First-principles data

formula & space group & functional & Drude plasma energy ħΩ_p [eV] & root-mean-square Fermi velocity [×10⁵ m/s] & ρλ [×10⁻¹⁶ Ω m²] & smallest intraband plasma frequency [eV] & largest principal plasma frequency [eV] & electrical resistivity times electron mean free path (ρ·λ) for transport along the best axis [×10⁻¹⁶ Ω m²] \\
\hline
rhombohedral La$_2$CoNi$_3$ & R$\bar{3}$m, no. 166 & r2SCAN meta-GGA & 2.82 & 2.79 & 18.6 & 2.79 & 2.87 & 17.7 \\
hexagonal Zr$_5$GeSb$_3$ & P6$_3$/mcm, no. 193 & r2SCAN meta-GGA & 2.74 & 3.58 & 25.8 & 2.44 & 3.27 & 18.5 \\
orthorhombic NbNiRh & Amm2, no. 38 & r2SCAN meta-GGA & 2.45 & 2.56 & 23.6 & 1.85 & 2.95 & 17.2 \\
Y2Pt2In & P4/mbm & r2SCAN meta-GGA & 4.35 & 5.21 & 15.1 & 4.22 & 4.61 & 13.1 \\
monoclinic Nb$_2$Mn$_4$Ga$_3$C$_3$ & C2/c, no. 15 & r2SCAN meta-GGA & 2.30 & 2.74 & 27.7 & 1.85 & 2.60 & 23.4 \\
TiNi12Ga3 & P4/mmm & r2SCAN meta-GGA & 2.74 & 2.32 & 18.7 & 2.22 & 2.96 & 16.1 \\
monoclinic Sc$_2$V$_2$C$_3$ & C2/m, no. 12 & r2SCAN meta-GGA & 3.13 & 3.03 & 16.7 & 2.21 & 4.07 & 9.92 \\
trigonal CaIn$_6$Sn$_2$ & P$\bar{3}$m1, no. 164 & r2SCAN meta-GGA & 5.70 & 8.84 & 15.1 & 3.61 & 6.49 & 12.0 \\